Computed values

When MgAl6O10 in Cm is calculated with DFT (r2SCAN), the electron density of states mass is 0.72 m_e, the effective density of conduction states at 300 K is 1.5e+19 per cm³, the distance to the next conduction band is 0.86 eV, the hole mass is 8.0 m_e, the hole density of states mass is 8.2 m_e and the effective density of valence states at 300 K is 5.9e+20 per cm³.
When C8H2Mn2O6 in No. 148 is calculated with r2SCAN+rVV10, the electron density of states mass is 7.1 m_e, the effective density of conduction states at 300 K is 4.8e+20 per cm³, the distance to the next conduction band of its spin is 0.00 eV, the hole density of states mass is 11 m_e, the effective density of valence states at 300 K is 8.6e+20 per cm³ and the distance to the next valence band of its spin is 0.00 eV.
When SrCuF6 in No. 2 is calculated with DFT (r2SCAN), the electron density of states mass is 8.3 m_e, the effective density of conduction states at 300 K is 6e+20 per cm³, the distance to the next conduction band of its spin is 0.54 eV, the hole mass is 8.6 m_e, the hole density of states mass is 12 m_e and the effective density of valence states at 300 K is 1e+21 per cm³.